r2SCAN+rVV10 run on cubic PtSn2(111)/tetragonal PbTiO3(100) interface, lattice match 2 (remark: this method failed a lab check: work of separation) finished: work of separation (WoS) = 0.742 J/m^2
r2SCAN+rVV10 run on Pb(111)/YF3(010) (β-YF3 type) (remark: this method failed a lab check: a work of adhesion's change between two substrates) finished: interfacial cleavage energy = 0.270 J/m^2, work of adhesion (limited to the metal's work of cohesion) = 0.273 J/m^2, contact angle = 114 deg
r2SCAN+rVV10 run on hexagonal TaSi2(10-10)/rutile-type IrO2(110) interface finished: work of separation (WoS) = 3.83 J/m^2, minimum distance across the interface d_min = 1.71 Å, contact potential across the interface = -2.26 eV
r2SCAN+rVV10 run on TiO2(110) [P4_2/mnm]/chalcopyrite CuBS2(101) interface finished: work of separation (WoS) = 0.469 J/m^2, minimum distance across the interface d_min = 1.98 Å, interface dipole = 0.278 eV
r2SCAN+rVV10 run on orthorhombic Ni2Si(001)/hexagonal TiB2(10-12) interface finished: work of separation (WoS) = 4.41 J/m^2, minimum distance across the interface d_min = 2.01 Å, contact potential across the interface = 1.34 eV
r2SCAN+rVV10 run on Zr(0001)/Sr-ended SrZrO3(010) (orthorhombic perovskite type) (remark: this method failed a lab check: a work of adhesion's change between two substrates) finished: interfacial cleavage energy = 1.57 J/m^2, work of adhesion (limited to the metal's work of cohesion) = 1.57 J/m^2, contact angle = 101 deg
r2SCAN+rVV10 run on tetragonal ZnGeP2(101)/tetragonal CuGaSe2(101) interface, lattice match 2 finished: interfacial separation energy per unit area = 1.31 J/m^2, closest atomic contact across the interface = 2.18 Å
r2SCAN+rVV10 run on I41/amd Sn(100) on Cmce BaSiN2(010) (remark: this method failed a lab check: work of separation) finished: work of separation (WoS) = 0.58 J/m^2
r2SCAN+rVV10 run on WC-type ZrTe(11-20)/orthorhombic Y3TaO7(110) interface (remark: this method failed a lab check: work of separation) finished: work of separation (WoS) = 1.62 J/m^2
r2SCAN+rVV10 run on tetragonal NaMgAs(101)/tetragonal Ba2ZnN2(101) interface finished: work of separation (WoS) = 1.05 J/m^2, minimum distance across the interface d_min = 2.02 Å, interface dipole = 2.27 eV
r2SCAN+rVV10 run on P-31c Ti6O(10-10) on P63mc GaN(10-10) (remark: this method failed a lab check: work of separation) finished: work of separation (WoS) = 3.49 J/m^2
r2SCAN+rVV10 run on Ti(0001) on La2O3(0001) (A-type sesquioxide structure) (remark: this method failed a lab check: a work of adhesion's change between two substrates) finished: interfacial cleavage energy = 2.14 J/m^2, work of adhesion (limited to the metal's work of cohesion) = 2.14 J/m^2, contact angle = 96.4 deg
r2SCAN+rVV10 run on TiO2(101) [P4_2/mnm]/orthorhombic PbBr2(001) interface finished: work of separation (WoS) = 0.48 J/m^2, minimum distance across the interface d_min = 2.67 Å, interface dipole = 0.20 eV
r2SCAN+rVV10 run on Ta(110)/Hf-ended SrHfO3(101) (orthorhombic perovskite type) (remark: this method failed a lab check: a work of adhesion's change between two substrates) finished: interfacial cleavage energy = 1.99 J/m^2, work of adhesion (limited to the metal's work of cohesion) = 1.99 J/m^2, contact angle = 108 deg
r2SCAN+rVV10 run on cubic MgTe2(100)/HfO2(001) [Pbca] interface finished: work of separation (WoS) = 0.76 J/m^2, minimum distance across the interface d_min = 1.98 Å, interface dipole = 0.21 eV
r2SCAN+rVV10 run on hexagonal Zr5Ge3(10-10)/orthorhombic SrZrO3(001) interface (remark: this method failed a lab check: work of separation) finished: work of separation (WoS) = 2.47 J/m^2